Simulation summary

crystal, symmetry, case, functional, result
SnNi4La2Sb3, P-4m2, "(100) surface plane, LaNi2Sb2-terminated, with LaNi2SnSb beneath and, on the other side, LaNi2SnSb-terminated, with LaNi2Sb2 beneath", r2SCAN, average surface energy 0.96 J m⁻²; mean surface stress (f_xx + f_yy)/2 (tension positive) 2.1 N/m
CuScGe, P-62m, "(0001) surface plane, Sc3Ge-terminated, with Cu3Ge2 beneath and, on the other side, Cu3Ge2-terminated, with Sc3Ge beneath", r2SCAN, average surface energy 1.97 J m⁻²; mean surface stress (f_xx + f_yy)/2 (tension positive) 1.3 N/m
Bi2SnBa7O2, I4/mmm, "(101) surface plane, terminated by a half-occupied layer of BaO, with Ba beneath", r2SCAN+rVV10, average surface energy 0.69 J m⁻²; mean surface stress (f_xx + f_yy)/2 (tension positive) 0.5 N/m
AlTi2C, R3m, "(0001) surface plane, Al-terminated, with Ti beneath and, on the other side, Ti-terminated, with C beneath", r2SCAN, average surface energy 2.08 J m⁻²; mean surface stress (f_xx + f_yy)/2 (tension positive) 1.7 N/m
kesterite SnZnCu2Se4, I-4, "(101) surface plane, Se-terminated, with Zn beneath and, on the other side, Cu-terminated, with Se and Cu beneath", r2SCAN, average surface energy 0.42 J m⁻²; mean surface stress (f_xx + f_yy)/2 (tension positive) 0.0 N/m
ZrBaGe3O9, P-6c2, "(10-11) surface plane, O-terminated, with O and Ge2O3 beneath and, on the other side, BaO3-terminated, with O beneath", r2SCAN, average surface energy 1.25 J m⁻²; mean surface stress (f_xx + f_yy)/2 (tension positive) 1.1 N/m
CuFeSe2, P-42m, "(111) surface, ending in CuFe2 over 3 Se and, on the other side, ending in Cu over Se", r2SCAN, average surface energy 0.58 J m⁻²; mean surface stress (f_xx + f_yy)/2 (tension positive) 0.1 N/m
Mo2C, P-31m, "(11-21) surface, ending in C over 3 Mo and, on the other side, ending in 3 Mo over 2 C", r2SCAN, average surface energy 2.52 J m⁻²; mean surface stress (f_xx + f_yy)/2 (tension positive) 1.7 N/m
OsInSr2O6, P2_1/c, "(001) surface plane, O-terminated, with 2 Sr beneath and, on the other side, terminated by 2 O, with InOs beneath", r2SCAN, average surface energy 1.33 J m⁻²; occupied surface-state level above the bulk VBM 0.27 eV; mean surface stress (f_xx + f_yy)/2 (tension positive) 1.5 N/m
Ga5CoY, P4/mmm, "(100) surface plane, YCoGa2-terminated, with 3 Ga beneath and, on the other side, terminated by 3 Ga, with YCoGa2 beneath", r2SCAN, average surface energy 1.30 J m⁻²; mean surface stress (f_xx + f_yy)/2 (tension positive) 1.8 N/m
Ga8As7N, F-43m, "(111) surface plane, terminated by 3 Ga, with 4 As beneath and, on the other side, Ga-terminated, with As3N beneath", r2SCAN, average surface energy 0.99 J m⁻²; mean surface stress (f_xx + f_yy)/2 (tension positive) 1.3 N/m
Nb3P, I-4, "(101) surface plane, terminated by a half-occupied layer of Nb, with NbP beneath and, on the other side, terminated by a half-occupied layer of Nb, with P beneath", r2SCAN, average surface energy 2.35 J m⁻²; mean surface stress (f_xx + f_yy)/2 (tension positive) 1.8 N/m
CaFe2O7B2, R32, "(10-11) surface plane, terminated by a half-occupied layer of CaO2, with OB, Fe, O, O, O, Fe, OB and CaO2 beneath", r2SCAN+U, average surface energy 0.79 J m⁻²; occupied surface-state level above the bulk VBM 0.19 eV; unoccupied surface-state depth (E_c − E_ss) 0.36 eV; mean surface stress (f_xx + f_yy)/2 (tension positive) 2.2 N/m
Sb8Te9, R-3m, "(0001) surface plane, Te-terminated, with Sb, Te, Sb, Te, Te, Sb, Te, Sb, Te and Sb beneath and, on the other side, Te-terminated, with Sb, Te, Sb, Te and Sb beneath", r2SCAN+rVV10, average surface energy 0.17 J m⁻²; cleavage energy 21.0 meV Å⁻²; mean surface stress (f_xx + f_yy)/2 (tension positive) 0.2 N/m
Ba12FeSi3S20, Pm, "(012) surface, ending in 2 Ba over 2 S, Ba2S2, 4 S, 2 Ba, Si2S2 and SiS2 and, on the other side, ending in Ba over Ba and S", r2SCAN+rVV10, average surface energy 0.61 J m⁻²; mean surface stress (f_xx + f_yy)/2 (tension positive) 0.4 N/m
PtSrSb, P-6m2, "(10-10) surface plane, terminated by a half-occupied layer of Sr, with Pt beneath and, on the other side, terminated by a half-occupied layer of Sr, with Sb beneath", r2SCAN+rVV10, average surface energy 1.22 J m⁻²; mean surface stress (f_xx + f_yy)/2 (tension positive) 0.0 N/m
Sr2Ti2O5, Imma, "(011) surface, ending in O over Sr, TiO2, O, Sr and TiO2 and, on the other side, ending in Ti over O, Sr, TiO2, O, Sr and TiO2", r2SCAN, average surface energy 1.21 J m⁻²; mean surface stress (f_xx + f_yy)/2 (tension positive) -0.1 N/m
SnCdCu2SeS3, Cm, "(010) surface plane, terminated by a half-occupied layer of CuS, with CuS beneath and, on the other side, terminated by a half-occupied layer of CuS, with CdSnSeS beneath", r2SCAN, average surface energy 0.53 J m⁻²; mean surface stress (f_xx + f_yy)/2 (tension positive) 0.2 N/m
Rh4TaMg3, Pmmm, "(011) surface plane, MgRh-terminated, with MgRh and TaRh beneath and, on the other side, MgRh-terminated, with TaRh beneath", r2SCAN, average surface energy 1.94 J m⁻²; mean surface stress (f_xx + f_yy)/2 (tension positive) 0.9 N/m